Formula, Method, Electronic density of states near the Fermi level (within about 0.2 eV) [states/eV per atom], Mean Fermi speed [10⁵ m/s]
γ-VH₂, r2SCAN, 0.463, 3.501